crystal; symmetry; system; method; remark; result
beryllium diphosphide; C2/c, monoclinic; p-type transport; r2SCAN + spin-orbit coupling; The undoped crystal's own electrons and holes change the coefficient by 10 μV/K or more up to 10¹⁸ per cm³ at 900 K, and the second set's often at heavier doping and lower temperature too. Those values hang on the gap, and on giving electrons and holes the same relaxation time. r2SCAN usually makes a gap too narrow. HSE06 gives these bands a gap of 1.53 eV; "maximum PF/τ at 300 K 9.8 ×10¹⁰ W/(m K² s); maximum PF/τ at 600 K 33 ×10¹⁰ W/(m K² s); maximum PF/τ at 900 K 58 ×10¹⁰ W/(m K² s)"
Ta2NbB4; Immm; -; DFT-r2SCAN; -; product of resistivity and electron mean free path along the least favourable axis 13.2 ×10⁻¹⁶ Ω m²
ScCo₅P₂; Immm, orthorhombic; -; DFT-r2SCAN; -; "mean Bader atomic volume of scandium 10.4 Å^3; mean Bader atomic volume of cobalt 11.4 Å^3; mean Bader atomic volume of phosphorus 14.0 Å^3"
MgAl₂Te₃Se; P1, triclinic; -; r2SCAN+rVV10 and r2SCAN; -; "highest electromechanical coupling k² in the thickness-shear mode 1.1 %; largest effective e_31 of a substrate-clamped film 0.17 C/m2; maximum harvesting FOM (e_31,f)²/(ε_0ε_r) 0.36 GPa"
HfNbF₆; Fm3̄m, cubic; -; DFT-r2SCAN; doubtful: a missing or small moment may come from starting with too little spin, or none; density of states within about 0.2 eV of the Fermi energy 1.346 states/eV per atom
Cs₂Au₂Sn; I4₁/amd, tetragonal; (110) surface plane; DFT-r2SCAN; -; VBM depth below vacuum 2.5 eV
phosphorus heptabromide; Pnma, orthorhombic; (011) surface plane, Br termination above 2 Br; r2SCAN+rVV10; -; Br surface-atom displacement along the outward normal, referenced to the slab center -0.37 angstrom
MgZn5S3Te3; P3m1; Se substituting for S (next to 4 Zn), 1 in 9; PET-OMAD-S+D3(BJ) (machine-learned potential); -; substitution energy 0.3 eV
ZnSbS; Pmn2₁, orthorhombic; fixed CoSbS cell; DFT-r2SCAN; -; "density of states within about 0.2 eV of the Fermi energy 0.320 states/eV per atom; intraband plasma frequency ω_p (isotropic average) 5.127 eV; directionally averaged resistivity–mean free path product 14.65 10⁻¹⁶ Ω m²"
CaCo₃P₂; C2/m, monoclinic; -; r2SCAN + spin-orbit coupling; -; μ₀M_spin 0.35 T
V₅W₇; C2/m, monoclinic; -; DFT-r2SCAN; -; "V 3d orbital occupancy per atom 3.9; band center ε_3d − E_F of occupied V states -1.50 eV; W 5d orbital occupancy per atom 5.0; band center ε_5d − E_F of occupied W states -2.46 eV"
SmAgAs₂; Pnma, orthorhombic; -; DFT-r2SCAN; -; "450 nm reflectance 48 %; 550 nm reflectance 48 %; 633 nm reflectance 47 %; 650 nm reflectance 47 %"